Calculated properties

Compound, Symmetry, System, Functional, Result
Ga3Fe2, No. 164, "(0001) slab, slab thickness = 4.9 Å", PBEsol+DMFT, electronic heat capacity coefficient γ 132.70 mJ/(mol K²)
ZrY2N3, No. 139, -, DFT (r2SCAN), lowest optical phonon at the zone centre (negative if imaginary) 166.7 cm⁻¹; mean linear thermal expansion coefficient at 300 K 7.591 10⁻⁶/K; mean Grüneisen parameter at 300 K 1.770; heat capacity at constant pressure at 300 K 124.44 J/(mol K); entropy at 298.15 K 122.52 J/(mol K)
Al4Ru3Ni, No. 229, -, "r2SCAN, harmonic, at constant volume", harmonic heat capacity at 298 K by r2SCAN 175.2 J/(mol K)
Sn6Au2Pd, No. 12, -, DFT (r2SCAN), energy above hull 104 meV/atom; cohesive energy 3.47 eV/atom; states at Fermi level 0.34 per eV per atom; unenhanced Sommerfeld coefficient 7.20 mJ/(mol K²); density 8.58 g/cm³; formation energy with spin-orbit coupling -0.078 eV/atom
Zn3Au3Ti, No. 148, -, PBEsol+DMFT, electronic heat capacity coefficient γ 16.646 mJ/(mol K²)
TiCrF8, No. 2, -, "PET-OMat, harmonic, on a structure that the potential relaxed and DFT didn't", ratio of the lowest phonon gap's upper edge to its lower (1 if there is no gap) by a learned potential 1.02; zero-point energy by a learned potential 57.7 meV per atom; vibrational entropy at 298 K by a learned potential 244 J/(mol K)
PtAuSb, C2/m, -, DFT (r2SCAN), energy above hull 112 meV/atom; cohesive energy 4.06 eV/atom; states at Fermi level 0.31 per eV per atom; unenhanced Sommerfeld coefficient 2.19 mJ/(mol K²); density 14.14 g/cm³; formation energy with spin-orbit coupling -0.154 eV/atom
Ru3Ge2, P-3m1, -, PBEsol+DMFT, electronic heat capacity coefficient γ 18.830 mJ/(mol K²)